r2SCAN+rVV10 run on ZrCu3Hg5 (I4mm) finished: unit cell volume (18 atoms) = 316.6 Å³, volume per atom = 17.59 Å³
r2SCAN+D3(BJ) run on SSe3W2 (No. 156) finished: unit cell volume = 119.0 Å³, number of formula units Z = 1
r²SCAN run on LaSm3Bi8O18 (P2) finished: volume of the unit cell = 528.3 Å³, number of atoms in the cell = 30, volume per atom = 17.61 Å³
MACE-MPA-0 (machine-learned potential) run on KLu2NbO6 (No. 12) finished: unit cell volume = 551.3 Å³, number of atoms in the cell = 40